Computed values

Crystal; Space group; Method; Remark; Result
CuTh2N3; Immm; r2SCAN; -; unit cell volume (12 atoms) 176.8 Å³
rhombohedral La4AsTe3; R-3m; PBEsol; -; "unit cell volume (hexagonal axes) 757.2 Å³; number of atoms in the cell 24"
UHSeBr; R3m; r²SCAN+rVV10; -; "unit cell volume (hexagonal axes) 265.0 Å³; number of formula units Z 3"
tetragonal Ag2GaBSe4; I-4; r²SCAN+rVV10; -; unit cell volume (Z = 2) 346.1 Å³
Zr3BN5; P21/m; r2SCAN; -; "unit cell volume 212.2 Å³; number of atoms in the cell 18"
cubic Cs2PbMgBr6; Fm-3m; r²SCAN+rVV10; -; "unit cell volume 1408 Å³; number of formula units Z 4; volume per atom 35.21 Å³"
rhombohedral Pb2STe; R-3m; PBE; -; "unit cell volume (hexagonal axes) 371.9 Å³; number of formula units Z 3; volume per atom 30.99 Å³"
orthorhombic TaVO4; Cmmm; PBE; -; unit cell volume (12 atoms) 135.1 Å³
tetragonal Al4NPSbAs; I-4; r2SCAN; -; "unit cell volume (Z = 2) 312.1 Å³; volume per atom 19.50 Å³"
rhombohedral LuInC3N6; R3c; PET-MAD-S 1.6 (machine-learned potential); -; "unit cell volume (hexagonal axes) 969.4 Å³; number of atoms in the cell 66"
cubic Mn3Ga; Fm-3m; PBEsol; not the ground state; unit cell volume (Z = 4) 180.2 Å³
orthorhombic FeNiB2; Pmn2_1; PET-OMat-S (machine-learned potential); doubtful: it relaxed to a cell whose proportions differ from the given one's by over 8%; "unit cell volume (Z = 2) 63.44 Å³; volume per atom 7.930 Å³"
tetragonal PdAgZn; I4mm; AM05; -; unit cell volume (6 atoms) 88.58 Å³
orthorhombic InGa2N3; Cmc2_1; r²SCANh; -; "unit cell volume 300.2 Å³; number of formula units Z 4"
tetragonal Au3In4Sn2; I-4m2; PET-OMat-S (machine-learned potential); -; unit cell volume (18 atoms) 454.7 Å³
trigonal Zr2CN; P-3m1; PBE; -; "unit cell volume 151.5 Å³; number of formula units Z 3"
hexagonal MgAu5; P-62m; MACE-MPA-0 (machine-learned potential); -; "unit cell volume 107.9 Å³; number of atoms in the cell 6"
monoclinic BaMn3Se4; Cm; r2SCAN; -; unit cell volume (Z = 4) 866.9 Å³
monoclinic Pt5Te4; P2_1/c; LDA; -; "unit cell volume 376.4 Å³; number of formula units Z 2"
trigonal CsPbSbBr6; P312; r²SCAN+rVV10; -; "unit cell volume 373.9 Å³; number of formula units Z 1"
rhombohedral BaTiO3; -; SevenNet-l3i5 (machine-learned potential); -; "unit cell volume (hexagonal axes, Z = 3) 203.3 Å³; volume per atom 13.55 Å³"
Cr2Ge3O10; Cm; r²SCAN+U+rVV10; -; "unit cell volume 559.2 Å³; number of formula units Z 4; volume per atom 9.320 Å³"
Pb3HgSeTe3; Amm2; PBEsol; -; "unit cell volume (16 atoms) 509.0 Å³; volume per atom 31.81 Å³"
orthorhombic Au2CuAlTe4; Aem2; PET-OMat-S (machine-learned potential); -; unit cell volume (32 atoms) 938.1 Å³